Computed values

Task: estimate the r2SCAN result for Al2Cu4Ba in I4/mcm, No. 140.
Answer: unscreened plasma energy of free electrons 4.22 eV, least unscreened plasma energy over polarisations 3.90 eV, lowest plasmon 10.61 eV, plasmonic quality −ε1/ε2 at 633 nm 0.33, sunlight absorbed by an opaque piece 37 % and daylight through a 10 nm film 37 %

Q: What does r2SCAN give for Ni8Si2As in Immm, No. 71?
A: The unscreened plasma energy of free electrons is 3.42 eV, the least unscreened plasma energy over polarisations is 2.71 eV, the lowest plasmon is 19.51 eV, the plasmonic quality −ε1/ε2 at 633 nm is 0.50, the sunlight absorbed by an opaque piece is 38 % and the daylight through a 10 nm film is 30 %.

Task: estimate the r2SCAN result for WFe2Ni in I-4m2.
Answer: unscreened plasma energy of free electrons 4.56 eV, least unscreened plasma energy over polarisations 4.32 eV, lowest plasmon 16.75 eV, sunlight absorbed by an opaque piece 41 %, daylight through a 10 nm film 14 % and width of hyperbolic range 0.00 eV

Task: estimate the r2SCAN result for AuPd6Mg2 in P42/mnm, No. 136.
Answer: unscreened plasma energy of free electrons 3.78 eV, least unscreened plasma energy over polarisations 2.76 eV, plasmonic quality −ε1/ε2 at 633 nm 0.39, sunlight absorbed by an opaque piece 37 %, daylight through a 10 nm film 26 % and width of hyperbolic range 0.00 eV